triclinic C$_{16}$H$_{12}$CoN$_{8}$ in P$\bar{1}$
functional: r²SCAN+rVV10
energy of exfoliation: 13.7 meV/Å²
per-atom exfoliation energy: 24 meV/atom
monolayer ionization energy: 4.86 eV
single-layer electron affinity: 3.32 eV

tetragonal MnO$_{4}$Ti (100) in I$\bar{4}$m2, 5.6 Å film
functional: hybrid DFT (HSE06)
magnetic moment: 0.50 μB per atom

C14 NbCo2 in P63/mmc, (0001) surface, ending in Nb over Co
functional: DFT (r2SCAN)
vacuum work function: 4.08 eV

monoclinic Cu$_{5}$P in C2/m
functional: DFT (r2SCAN)
plasma frequency ω$_{p}$: 6.32 eV
rms band velocity at the Fermi level: 7.55 ×10⁵ m/s
λ × ρ$_{0}$: 9.79 ×10⁻¹⁶ Ω m²
lowest plasma frequency ω$_{p}$: 5.45 eV
largest principal value of ω$_{p}$: 6.99 eV
best-axis ρλ: 8.10 ×10⁻¹⁶ Ω m²

LiTlS in P4/nmm, Mg on Li's site
functional: DD-RSH-CAM
transition level ε(+/0) measured from the VBM: 1.73 eV
donor ionization energy (+/0): 0.00 eV

monoclinic CdCu$_{2}$SSe$_{3}$Sn in Cm, holes
functional: r²SCAN + spin-orbit coupling
remark: The undoped crystal's own electrons and holes change the coefficient by 10 μV/K or more up to 10¹⁹ per cm³ at 300 K, up to 10²⁰ at 600 K and up to 10²⁰ at 900 K, and the second set's often at heavier doping and lower temperature too. Those values, of which some even have their sign reversed, hang on the gap, and on giving electrons and holes the same relaxation time. r2SCAN usually makes a gap too narrow. HSE06 gives these bands a gap of 0.71 eV
Seebeck coefficient α for a doping density of 1e+18/cm³ at 600 K: -58 uV/K
Seebeck coefficient α for a doping density of 1e+19/cm³ at 600 K: 50 uV/K
Seebeck coefficient α for a doping density of 1e+20/cm³ at 600 K: 261 uV/K
Seebeck coefficient α for a doping density of 1e+21/cm³ at 600 K: 120 uV/K

La2NbAsO8 in I-4m2, +2% biaxial strain in the (100) plane
functional: DFT (r2SCAN)
V/N: 16.2 Å³/atom

Cu3Au-type Pd$_{3}$Pu
functional: OFR2
remark: not the ground state; doubtful: the cell isn't fully relaxed
formation enthalpy: -0.14 eV atom⁻¹

monoclinic Mg$_{8}$SiSn$_{2}$ in C2/m
functional: DFT (r2SCAN)
average atomic basin volume of magnesium from Bader analysis: 11.3 Å3
average atomic basin volume of tin from Bader analysis: 53.9 Å3
average atomic basin volume of silicon from Bader analysis: 51.2 Å3

rhombohedral CrMg$_{2}$S$_{8}$Sc$_{3}$ in R$\bar{3}$m
functional: DFT (r2SCAN)
formation energy relative to the convex hull: 21 meV/atom
cohesive energy: 4.88 eV atom⁻¹
D$_{calc}$: 2.79 g/cm^3

BeHgZnTe3 in Imm2
functional: hybrid DFT (HSE06)
lowest zone-center optical phonon frequency (negative if imaginary): 32.34 cm-1

monoclinic Au$_{3}$Ga$_{2}$Te$_{4}$ in C2/c
functional: hybrid DFT (HSE06)
calculated energy gap including spin-orbit interaction: 0.00 eV

orthorhombic In$_{2}$Mo$_{3}$O$_{12}$
functional: hybrid DFT (HSE06)
static dielectric constant κ: 6.4

rhombohedral FOTb
functional: DFT (r2SCAN)
remark: 4f levels left out
formation energy relative to the convex hull: 0.0 meV/atom
D$_{calc}$: 8.08 g/cm^3
measured: FOTb (phase not stated): density = 7.89 g/cm³

trigonal Ag$_{2}$PbSe$_{2}$ in P$\bar{3}$m1
functional: BLYP
lowest zone-center optical phonon frequency (negative if imaginary): -36.61 cm-1

BiGaTe in Pm
functional: r²SCAN+rVV10
electron effective mass along [010]: 0.16 m_0
electron mass in a direction 2° away from the perpendicular to the b–c plane: 0.31 m_0
effective mass of electrons at an angle of 2° to the crystallographic c axis: 0.40 m_0

orthorhombic Cu$_{4}$Lu$_{3}$Si$_{4}$ in Immm
functional: DFT (r2SCAN)
V/N: 15.8 Å³/atom

hexagonal CrIr$_{6}$Ti in P$\bar{6}$m2, nickel on the iridium site (NiIr) (site 2 of 2), 1 in 18
functional: DFT (PBEsol)
substitutional energy: 0.39 eV

rhombohedral Al$_{2}$ScTe$_{4}$ in R$\bar{3}$m
functional: optB88-vdW
V/N: 31.4 Å³/atom

monoclinic AsKLiRb in P2$_{1}$/m
functional: hybrid DFT (HSE06)
calculated band-gap energy: 1.27 eV

Ccce AuSn4(010) on C2/c BiO2(11-1)
functional: r²SCAN+rVV10 with HSE06 band edges
remark: this method failed a lab check: a barrier's change between two metals on one substrate
E$_{c}$ − E$_{F}$ at the interface: 0.249 eV
E$_{F}$ − E$_{v}$ at the interface: 2.06 eV

Mg2Ge2As3P in C2, (30-1) surface, ending in Mg2Ge2As3P over Mg2Ge2As3P, from the bulk band edges
functional: hybrid DFT (HSE06)
conduction band minimum below the vacuum level: 3.75 eV

LaRu2GeP in I4mm
functional: DFT (r2SCAN)
plasma frequency ω$_{p}$: 3.92 eV
rms band velocity at the Fermi level: 4.63 ×10⁵ m/s
λ × ρ$_{0}$: 17.1 ×10⁻¹⁶ Ω m²
lowest plasma frequency ω$_{p}$: 3.14 eV
largest principal value of ω$_{p}$: 5.13 eV
best-axis ρλ: 10.7 ×10⁻¹⁶ Ω m²

orthorhombic O$_{4}$SnZn$_{2}$ (111) in Cmmm, terminated by 2 O over Zn, from the bulk band edges
functional: hybrid DFT (HSE06)
conduction band minimum below the vacuum level: 4.74 eV
measured: O4SnZn2 (Fd-3m): surface electron affinity = 4.33 eV